Calculated properties

Calculations on CrP2O7 in P2_1, No. 4 with r2SCAN+U yield a C44 of 84.2 GPa, a C55 of 34.1 GPa, a C66 of 64.0 GPa, a C15 of -20.7 GPa, a C25 of -29.6 GPa and a C35 of -15.3 GPa.

With r²SCAN, we obtain for Al4Ru in Cm, No. 8 a shortest Ru–Al bond length of 2.47 Å and a nearest-neighbour Al–Al distance of 2.56 Å.